When manganese orthosilicate (Mn$_{2}$SiO$_{4}$) (I-42m) is calculated with r²SCAN, the unit cell volume is 187.7 Å³, the number of formula units Z is 2 and the volume per atom is 13.41 Å³.